BaMgO2 (P3_121)
functional: DFT-PBEsol
average volume per atom: 16.7 Å³ per atom

Cu3PSe2S2 (Pmn2_1)
functional: DFT-r2SCAN
average volume per atom: 18.7 Å³ per atom

Ga2Al4AsBi5 (P3m1), +2% biaxial strain in the (11-20) plane
functional: MACE-MPA-0 (machine-learned potential)
average volume per atom: 31.9 Å³ per atom

CsN3 (cesium azide) (P4/mmm)
functional: SCAN
average volume per atom: 22.6 Å³ per atom

SrPdGa3 (I4mm)
functional: DFT-HSE06
average volume per atom: 20.7 Å³ per atom

LaScOSe2 (P4/nmm)
functional: DFT-r2SCAN
average volume per atom: 22.4 Å³ per atom

GaAlPAs (P3m1), -1.5% biaxial strain in the (0001) plane
functional: MS2
average volume per atom: 21.2 Å³ per atom

ZrTa3Al2 (Fmm2)
functional: SevenNet-0 (machine-learned potential)
average volume per atom: 18.0 Å³ per atom

LiRhSe2 (P-3m1), at 16 GPa
functional: DFT-HSE06
average volume per atom: 14.9 Å³ per atom

ScAlSe3 (R3m)
functional: DFT-HSE06
average volume per atom: 25.5 Å³ per atom

La2Pd3AuSn2 (P3m1)
functional: DFT-r2SCAN
average volume per atom: 22.6 Å³ per atom

K4CuNi3F12 (I4/mmm)
functional: r2SCAN+U
average volume per atom: 12.9 Å³ per atom

C4H8CrO5 (C2/c)
functional: r2SCAN+U+rVV10
average volume per atom: 9.3 Å³ per atom

RhNi2Sn (P4/mmm)
functional: DFT-PBEsol
average volume per atom: 13.4 Å³ per atom

Na3Th(PO4)(P2O7) (P-1)
functional: DFT-r2SCAN
average volume per atom: 12.6 Å³ per atom

Cs2CuMnI3Cl3 (Fmm2)
functional: SevenNet-0 (machine-learned potential)
average volume per atom: 34.8 Å³ per atom